Computed values

## CaSn2S5 (Pmmn)
r2SCAN+rVV10 results
E above hull: 125 meV atom⁻¹
atomization energy per atom: 3.95 eV per atom
D_calc: 3.39 g/cc
ΔE_f with SOC: -0.885 eV per atom